crystal & space group & functional & result \\
\hline
CrCo$_{2}$Pt$_{3}$ intermetallic & Cmmm, no. 65 & r2SCAN & distance between the nearest cobalt and platinum atoms 2.65 Å; distance between the nearest chromium and platinum atoms 2.69 Å \\
Sr$_{3}$Ag$_{2}$Sn$_{4}$ intermetallic & C2/m, no. 12 & r2SCAN & distance between the nearest silver and tin atoms 2.78 Å; distance between the nearest strontium and silver atoms 3.37 Å; distance between the nearest strontium and tin atoms 3.42 Å \\
RbLa$_{2}$Ti$_{2}$NbO$_{10}$ & P4mm, no. 99 & r2SCAN & distance between the nearest titanium and oxygen atoms 1.68 Å; distance between the nearest niobium and oxygen atoms 1.75 Å; distance between the nearest lanthanum and oxygen atoms 2.45 Å; distance between the nearest rubidium and oxygen atoms 3.01 Å \\
Hf$_{2}$Pt intermetallic & I4/mmm, no. 139 & r2SCAN & distance between the nearest hafnium and platinum atoms 2.87 Å \\